formula	symmetry	theory	cell volume (20 atoms) [Å³]
La₂Ru₃RhSi₂P₂	C2	SOGGA	332.3